First-principles data

compound & symmetry & system & theory & remark & result \\
\hline
tetragonal CuAuIn₂Te₄ & I-4 & - & r2SCAN+rVV10 & - & bulk over shear modulus 2.87; longitudinal sound speed 3.38 km/s; transverse sound speed 1.65 km/s; mean sound speed 1.85 km/s; Debye temperature 175 K; minimum lattice thermal conductivity 0.37 W/(m K) \\
rhombohedral ordered InAs₀.₄P₀.₆ & R3m & - & DFT-PBEsol & without LO-TO splitting & highest zone-center phonon frequency 322 cm-1 \\
orthorhombic LaCu₂Au₁₀ & Fmmm & - & DFT-r2SCAN & - & quadrupole coupling size (Cu) 17.0 MHz; highest NQR line (Cu) 8.64 MHz \\
trigonal MgZn₂S₂Se & P3m1 & - & WC & - & calculated smallest direct gap 1.562 eV \\
trigonal AgNiCrF₆ & P-31c & - & r2SCAN+U & - & bulk modulus 59 GPa \\
orthorhombic KPtPaSe₃ & Cmcm & - & DFT-HSE06 & - & calculated least direct gap 1.29 eV; calculated band gap with spin-orbit coupling 1.14 eV; calculated least direct gap with spin-orbit coupling 1.18 eV \\
C2/m As2Te3(001) on Cmc21 HfGeTe4(010) & - & - & r2SCAN+rVV10 with HSE06 band edges & - & valence offset (film less substrate) -0.06 eV; conduction offset (film less substrate) -0.05 eV \\
CoNi2Ir & Pmm2 & - & r2SCAN + spin-orbit coupling & - & spin magnetisation 1.08 T \\
tetragonal Ru₂CoNi₂Al₅(110) slab & P4mm & t_film = 6.2 Å & r2SCAN+rVV10 & - & work function 5.0 eV \\
monoclinic Sc₃GaTi₂O₁₀ & P2₁ & - & Meep, on r2SCAN+U with the gap of HSE06 & - & wire-grid extinction ratio at 248 nm 8.2 dB; wire-grid transmittance at 248 nm 73 % \\
CsRbTeSe3 & C2/m & - & r2SCAN+rVV10 & - & mean Bader basin volume (Cs) 39.4 Å³; mean Bader basin volume (Rb) 30.1 Å³; mean Bader basin volume (Te) 34.5 Å³; mean Bader basin volume (Se) 44.6 Å³ \\
rhombohedral Bi (01-12) grown on cubic K₂SiF₆ (111) & - & - & r2SCAN+rVV10 & - & shortest distance across 3.49 Å; interface dipole 0.591 eV \\
monoclinic La₈FeAg₂ & C2/m & - & DFT-r2SCAN & - & magnetisation 0.086 T; spin polarisation at Fermi level -10 % \\
orthorhombic Sr₂Ru₂GeN & Immm & - & DFT-r2SCAN & - & electrons per atom (filled shells, N 2p) 4.1; band centre from the Fermi level (filled shells, N 2p) -4.82 eV \\
CaZrSe3 & P63/mmc & - & r2SCAN+rVV10 & has imaginary modes; may be too low, without LO-TO splitting & highest phonon frequency 312 cm-1 \\
monoclinic Tl₅USe₅ & C2/m & - & r2SCAN+rVV10 shifted to the HSE06 gap & - & calculated onset above band gap 0.09 eV; onset of direct absorption at 10 per μm 1.82 eV; direct absorption at 589 nm 15 per μm; efficiency of an ideal solar cell 0.5 μm thick by direct absorption 28.2 % \\